cubic AgW3 (Fm-3m) by PET-OMat-S (machine-learned potential) → unit cell volume 263.0 Å³, number of formula units Z 4, volume per atom 16.44 Å³